DFT results

| Compound | Space group | Case | Theory | Remark | Result |
|---|---|---|---|---|---|
| LaMn2Si | R3m | - | r2SCAN meta-GGA | - | electrons per atom (filled shells, Si 3p) 3.3; band centre from the Fermi level (filled shells, Si 3p) -3.06 eV |
| CsGaBP2O8(OH) | P21/c | - | r2SCAN + SOC | - | r2SCAN gap with the coupling 5.71 eV |
| BaCeAg2Cl8 | P-1, No. 2 | - | r2SCAN + SOC | - | valence spin splitting 0.00 meV; valence spin splitting coefficient α 0.00 eV Å; conduction spin splitting 0.00 meV; conduction spin splitting coefficient α 0.00 eV Å |
| HgCdTe2(001) (P-4m2) [zincblende (100)] grown on FeF2(001) (P42/mnm) | - | - | r2SCAN+rVV10 | - | work of separation 0.59 J/m²; shortest distance across 2.75 Å; interface dipole 0.36 eV |
| NaPaNpSe4 | Imma | - | r2SCAN+rVV10 | - | electrons per atom (filled shells, Pa 6d) 2.3; electrons per atom (filled shells, Pa 5f) 1.8; band centre from the valence band top (filled shells, Pa 5f) -1.04 eV; electrons per atom (filled shells, Np 6d) 1.8; electrons per atom (filled shells, Np 5f) 4.2; band centre from the valence band top (filled shells, Np 5f) -0.85 eV |
| Zr4Ir | I4/m, No. 87 | - | r2SCAN meta-GGA | metallic, and in good metals electrons carry most of the heat | bulk over shear modulus 2.47; longitudinal sound speed 4.47 km/s; transverse sound speed 2.29 km/s; mean sound speed 2.56 km/s; Debye temperature 277 K; minimum lattice thermal conductivity 0.66 W/(m K) |
| ScCuSi | Pnma, No. 62 | - | r2SCAN meta-GGA | - | phonon-limited resistivity at 300 K along the best direction in r2SCAN 39.83 μΩ cm |
| KAgF3 | Pnma | (100) surface, 6.2 Å film | r2SCAN meta-GGA | - | density of states within about 0.2 eV of the Fermi level 0.203 states/eV per atom |